hexagonal Y₆ZnBi₂ [P6̄2m, no. 189] by r2SCAN+rVV10 => Y-4d N(E_F) per eV per Y atom 0.50, Zn-3d N(E_F) per eV per Zn atom 0.010, Bi-6s N(E_F) per eV per Bi atom 0.003, Bi-6p N(E_F) per eV per Bi atom 0.065
HfPtZn [P-62m] by DFT (r2SCAN) => Hf-5d N(E_F) per eV per Hf atom 0.81, Pt-5d N(E_F) per eV per Pt atom 0.16, Zn-3d N(E_F) per eV per Zn atom 0.010
tetragonal Y₂ZrInN [P4/mmm, no. 123] by DFT (r2SCAN) => Y-4d N(E_F) per eV per Y atom 0.50, Zr-4d N(E_F) per eV per Zr atom 0.72, In-5s N(E_F) per eV per In atom 0.005, In-5p N(E_F) per eV per In atom 0.050, N-2p N(E_F) per eV per N atom 0.045
tetragonal Sc₂MgCo₂ [P4/m, no. 83] by DFT (r2SCAN) => Sc-3d N(E_F) per eV per Sc atom 0.36, Co-3d N(E_F) per eV per Co atom 0.23
tetragonal Cr₃NiIr₄ [I4/mmm, no. 139] by DFT (r2SCAN) => Cr-3d N(E_F) per eV per Cr atom 0.85, Ni-3d N(E_F) per eV per Ni atom 1.35, Ir-5d N(E_F) per eV per Ir atom 0.86
monoclinic Ca₃AuSn₃ [C2/m, no. 12] by DFT (r2SCAN) => Ca-3d N(E_F) per eV per Ca atom 0.19, Au-5d N(E_F) per eV per Au atom 0.077, Sn-5s N(E_F) per eV per Sn atom 0.015, Sn-5p N(E_F) per eV per Sn atom 0.29
ZrTiBi [Cmcm] by DFT (r2SCAN) => Zr-4d N(E_F) per eV per Zr atom 0.67, Ti-3d N(E_F) per eV per Ti atom 0.67, Bi-6s N(E_F) per eV per Bi atom 0.017, Bi-6p N(E_F) per eV per Bi atom 0.090
cubic SrPt₃Rh₄O₁₂ [Im3̄, no. 204] by DFT (r2SCAN) => Sr-4d N(E_F) per eV per Sr atom 0.040, Pt-5d N(E_F) per eV per Pt atom 0.43, Rh-4d N(E_F) per eV per Rh atom 0.41, O-2p N(E_F) per eV per O atom 0.19
rhombohedral CaY₃Rh₈ [R3m, no. 160] by DFT (r2SCAN) => Ca-3d N(E_F) per eV per Ca atom 0.15, Y-4d N(E_F) per eV per Y atom 0.30, Rh-4d N(E_F) per eV per Rh atom 0.60
monoclinic YMg₃Zn [P2₁/m, no. 11] by DFT (r2SCAN) => Y-4d N(E_F) per eV per Y atom 1.46, Zn-3d N(E_F) per eV per Zn atom 0.007
trigonal SrIn₆Sn₂ [P3̄m1, no. 164] by DFT (r2SCAN) => Sr-4d N(E_F) per eV per Sr atom 0.26, In-5s N(E_F) per eV per In atom 0.095, In-5p N(E_F) per eV per In atom 0.25, Sn-5s N(E_F) per eV per Sn atom 0.066, Sn-5p N(E_F) per eV per Sn atom 0.30
orthorhombic Hf₆Fe₅Co [Immm, no. 71] by DFT (r2SCAN) => Hf-5d N(E_F) per eV per Hf atom 0.26, Fe-3d N(E_F) per eV per Fe atom 0.27, Co-3d N(E_F) per eV per Co atom 0.17
monoclinic PtCu₂Au₈ [C2/m, no. 12] by DFT (r2SCAN) => Pt-5d N(E_F) per eV per Pt atom 0.45, Cu-3d N(E_F) per eV per Cu atom 0.10, Au-5d N(E_F) per eV per Au atom 0.094
rhombohedral BaSrCuAl [R3m, no. 160] by r2SCAN+rVV10 => Ba-5d N(E_F) per eV per Ba atom 1.01, Sr-4d N(E_F) per eV per Sr atom 0.71, Cu-3d N(E_F) per eV per Cu atom 0.13, Al-3p N(E_F) per eV per Al atom 1.35
LaCo2SbN [Cmcm] by DFT (r2SCAN) => La-5d N(E_F) per eV per La atom 0.21, La-4f N(E_F) per eV per La atom 0.10, Co-3d N(E_F) per eV per Co atom 0.87, Sb-5s N(E_F) per eV per Sb atom 0.025, Sb-5p N(E_F) per eV per Sb atom 0.22, N-2p N(E_F) per eV per N atom 0.20
cubic NiAuSn [F4̄3m, no. 216] by DFT (r2SCAN) => Ni-3d N(E_F) per eV per Ni atom 0.63, Au-5d N(E_F) per eV per Au atom 0.13, Sn-5s N(E_F) per eV per Sn atom 0.087, Sn-5p N(E_F) per eV per Sn atom 0.46